DFT results

We ran PBE+D3(BJ) on LiAuSe in P6_3/mmc (remark: doubtful: it relaxed to a cell whose proportions differ from the given one's by over 8%) and found that its unit cell volume is 113.2 Å³, its number of atoms in the cell is 6 and its volume per atom is 18.86 Å³.
When La3Pd2Pt2Ga4 in Immm is calculated with DFT (PBEsol), the volume of the unit cell (Z = 2) is 454.8 Å³.
We ran r2SCAN meta-GGA on FeCo3Pt2 in P2/m and found that its unit cell volume is 76.48 Å³ and its number of atoms in the cell is 6.
When Hf2ZrN in Cmmm is calculated with rMS-RPBEl, the unit cell volume (Z = 2) is 140.7 Å³.
When Pb21CoV7O32(PO4)6 in R3 is calculated with r2SCAN+rVV10, the cell volume V (hexagonal axes, Z = 3) is 3877 Å³ and the volume per atom is 14.20 Å³.
We ran DFT (PBE) on Si3C in R3m and found that its cell volume V (hexagonal axes) is 177.9 Å³ and its number of formula units Z is 3.
We ran EAM (force field) on Ti3W9Al4 in C2 and found that its unit cell volume is 546.2 Å³ and its number of atoms in the cell is 32.
When AgSnSb in F-43m is calculated with PBEsol+D3, the volume of the conventional unit cell is 296.8 Å³ and the number of atoms in the cell is 12.
We ran PET-OMat-S (machine-learned potential) on VWO5 in I4mm and found that its unit cell volume is 245.3 Å³ and its number of formula units Z is 2.
When PbFCl-type CaFCl is calculated with DFT (PBE), the volume of the unit cell (6 atoms) is 106.1 Å³.
We ran DFT (PBEsol) on BaWAs3 in C2/m and found that its conventional cell volume is 558.9 Å³ and its number of atoms in the cell is 20.
When TmScTeS2 in C2/m is calculated with r2SCAN meta-GGA, the cell volume is 538.6 Å³, the number of atoms in the cell is 20 and the volume per atom is 26.93 Å³.